First-principles data

compound & symmetry & case & theory & result \\
\hline
TaTlNa$_2$Se$_4$ & Fmm2, orthorhombic & - & HSE06 hybrid DFT & computed direct band gap 2.60 eV \\
ordered Ga$_{0.5}$Al$_{0.5}$N & R$\bar{3}$m, rhombohedral & - & DFT-LDA & conduction-band effective mass 0.33 m_0 \\
zinc-blende ZnSe & F-43m & -1.6% uniaxial strain along [001] & PET-OMat-S (machine-learned potential) & energy relative to the unstrained structure 0.862 meV per atom; uniaxial stress (+ tensile, − compressive) -0.723 GPa \\
GaBAs$_2$ & R3m, rhombohedral & - & DFT (PBEsol) & lowest ω$_{opt}$(Γ) (< 0 if imaginary) 78.84 cm⁻¹; c-axis phonon thermal conductivity κ$_{ph}$ at T = 300 K 37.38 W/mK \\